## EuClF (P4/nmm), 300 K
r²SCAN results
κ_L ∥ a (within one 100 nm grain): 2.7 W/(m K)
intragranular κ_lat along the b axis (grain size 100 nm): 2.7 W/(m K)
phonon thermal conductivity in the c direction inside one 100 nm grain: 1.4 W/(m K)

## C18H16N2O6 (P-1)
r²SCAN+rVV10 results
m_e*: 8.30 m₀

## Na3Sc(BO3)2 (P21/c)
r²SCAN results
density of states effective mass for electrons: 0.65 m₀
300 K effective density of conduction-band states N_C: 1.3e+19 cm^-3
energy distance from the lowest conduction band to the next: 0.30 eV
hole mass: 2.5 m₀
valence band DOS mass: 4.6 m₀
VB effective density of states at 300 K: 2.5e+20 cm^-3

## C4H5PO4S (P-1)
rVV10 results
remark: without LO-TO splitting
highest phonon wavenumber at q = 0 (without LO–TO splitting): 3093 cm-1